First-principles data

[DFT-PBE] hexagonal SnMn3 (No. 194): cell volume (Z = 2) = 110.9 Å³